DFT results

orthorhombic Li2NaTaSe2S2 in Fmm2, no. 42 by PET-MAD-S 1.6 (machine-learned potential) → conventional cell volume (Z = 4) 798.8 Å³
Pr2MnZrO6 in P21/c by r2SCAN+U → conventional cell volume (Z = 2) 272.0 Å³
monoclinic ordered Ge0.25Sn0.5Si0.25 in Cm, no. 8 by HISS → conventional cell volume 462.6 Å³, number of atoms in the cell 16
CrVO4-type gallium orthophosphate in Cmcm, no. 63 by r2SCAN → conventional cell volume 247.2 Å³, number of atoms in the cell 24, volume per atom 10.30 Å³
SrCaO2 in P4/mmm by r2SCAN → conventional cell volume (4 atoms) 62.36 Å³
SrHfSe3 in P4mm by SevenNet-l3i5+D3(BJ) (machine-learned potential) → conventional cell volume (Z = 1) 139.4 Å³
CuAu-ordered GaAlAs2 in P-4m2 by LDA → conventional cell volume 89.44 Å³, number of formula units Z 1, volume per atom 22.36 Å³
MoO2Cl2 in C2/m by PBE → conventional cell volume 978.4 Å³, number of atoms in the cell 40, volume per atom 24.46 Å³